Calculated properties

DyPt₈P₂ (C2/m) | DFT (r2SCAN) | CIE 1976 lightness: 80 | CIELAB red-green coordinate a*: 0.00 | yellowness (b*): 3 | CIELAB chroma C*: 3
YbC6 (P63/mmc) | DFT (r2SCAN) | CIE 1976 lightness: 84 | CIELAB red-green coordinate a*: 3 | yellowness (b*): 9 | CIELAB chroma C*: 9
Fe₄Al₃ (I4/mmm) | DFT (r2SCAN) | CIE 1976 lightness: 77 | CIELAB red-green coordinate a*: 3 | yellowness (b*): -1 | CIELAB chroma C*: 3
PdZn₃Al₁₂ (P4/mmm) | DFT (r2SCAN) | CIE 1976 lightness: 93 | CIELAB red-green coordinate a*: -1 | yellowness (b*): -2 | CIELAB chroma C*: 2
Mg₂Rh₅SnSi₂ (P4/mbm) | DFT (r2SCAN) | CIE 1976 lightness: 79 | CIELAB red-green coordinate a*: 0.00 | yellowness (b*): 6 | CIELAB chroma C*: 6
Mg₄In₇Ga (P1̄) | DFT (r2SCAN) | CIE 1976 lightness: 95 | CIELAB red-green coordinate a*: 0.00 | yellowness (b*): 0.00 | CIELAB chroma C*: 1
Sr2CaRh4Sn3 (P-4m2) | DFT (r2SCAN) | CIE 1976 lightness: 77 | CIELAB red-green coordinate a*: -2 | yellowness (b*): 3 | CIELAB chroma C*: 3
CoPd₆Zn (P4/mmm) | DFT (r2SCAN) | CIE 1976 lightness: 85 | CIELAB red-green coordinate a*: 2 | yellowness (b*): 3 | CIELAB chroma C*: 3
La₅Zn₄Ge (P4/mmm) | DFT (r2SCAN) | CIE 1976 lightness: 82 | CIELAB red-green coordinate a*: -4 | yellowness (b*): 4 | CIELAB chroma C*: 6
Ca2In3Bi3 (Pmmm) | r2SCAN+rVV10 | CIE 1976 lightness: 89 | CIELAB red-green coordinate a*: 0.00 | yellowness (b*): 3 | CIELAB chroma C*: 3
Sc₂CrInC (P4/mmm) | DFT (r2SCAN) | CIE 1976 lightness: 72 | CIELAB red-green coordinate a*: -1 | yellowness (b*): -2 | CIELAB chroma C*: 3
AgIn₈Bi₂ (C2/m) | DFT (r2SCAN) | CIE 1976 lightness: 92 | CIELAB red-green coordinate a*: 0.00 | yellowness (b*): 0.00 | CIELAB chroma C*: 0.00
Sr₂CaPd₄Bi₃ (P4̄m2) | r2SCAN+rVV10 | CIE 1976 lightness: 71 | CIELAB red-green coordinate a*: 8 | yellowness (b*): 4 | CIELAB chroma C*: 9
Sc₈CAs₃Se₄ (R3̄m) | DFT (r2SCAN) | CIE 1976 lightness: 65 | CIELAB red-green coordinate a*: -3 | yellowness (b*): 0.00 | CIELAB chroma C*: 3
Sc₂ZnAs (Amm2) | DFT (r2SCAN) | CIE 1976 lightness: 67 | CIELAB red-green coordinate a*: -1 | yellowness (b*): -3 | CIELAB chroma C*: 3
AuSnF (C2) | DFT (r2SCAN) | CIE 1976 lightness: 78 | CIELAB red-green coordinate a*: -2 | yellowness (b*): 6 | CIELAB chroma C*: 6